Calculations on orthorhombic aluminum tantalum oxide AlTa2O6 (Cmmm, no. 65) with HSE06, on the structure from r2SCANh, of the electrons alone, at long wavelengths yield an index of refraction calculated with HSE06 of 2.315 and a HSE06 birefringence of 0.424.